Calculated properties

We ran DFT (r2SCAN) on CaMgAgGa2 (I-4m2) and found that its N_3d(EF) of Ca in states/(eV·Ca atom) is 0.41, its N_4d(EF) of Ag in states/(eV·Ag atom) is 0.079, its N_4s(EF) of Ga in states/(eV·Ga atom) is 0.042 and its N_4p(EF) of Ga in states/(eV·Ga atom) is 0.83.
When YMo2Ga4 (I4/mmm) is calculated with DFT (r2SCAN), the N_4d(EF) of Y in states/(eV·Y atom) is 0.40, the N_4d(EF) of Mo in states/(eV·Mo atom) is 1.03, the N_4s(EF) of Ga in states/(eV·Ga atom) is 0.025 and the N_4p(EF) of Ga in states/(eV·Ga atom) is 0.11.
We ran DFT (r2SCAN) on BaAu (Pm-3m) and found that its N_5d(EF) of Ba in states/(eV·Ba atom) is 1.05 and its N_5d(EF) of Au in states/(eV·Au atom) is 0.054.
We ran DFT (r2SCAN) on Mg3TiAu4 (Pmmm) and found that its N_3d(EF) of Ti in states/(eV·Ti atom) is 1.17 and its N_5d(EF) of Au in states/(eV·Au atom) is 0.064.